First-principles data

We ran DFT (r2SCAN) on Ag2Ti in P6/mmm and found that its unit cell volume (3 atoms) is 50.79 Å³.

When diselenium dichloride (Se2Cl2) in Aea2 is calculated with r2SCAN+D4, the unit cell volume (16 atoms) is 545.9 Å³ and the volume per atom is 34.12 Å³.